Q: What does HSE give for the Li interstitial in amorphous Si0.4N0.4O0.2 (averaged over sites) (remark: this method failed its lab check in oxides; a learned potential made the glass; the carrier often lies away from the defect)?
A: The (0/+1) thermodynamic transition level above the valence band edge is 3.60 eV and the (0/+1) thermodynamic transition level below the conduction band edge is 1.09 eV.

Task: estimate the r²SCAN result for zinc selenate (space group Pnma, #62).
Answer: energy above the hull (EAH) 0.0 meV/atom, E_coh 3.59 eV per atom and ρ 4.63 g/cc